First-principles data

At the r2SCAN level, CuGeHo3S7 (space group P63) shows a volume of the unit cell (Z = 2) of 485.0 Å³ and a volume per atom of 20.21 Å³.